First-principles data

r2SCAN+rVV10 gives monoclinic Ba3LaS4 (P2/c) a percent change of axes for 1 percent of volume (a) of 0.33, a percent change of axes for 1 percent of volume (b) of 0.34 and a percent change of axes for 1 percent of volume (c) of 0.33.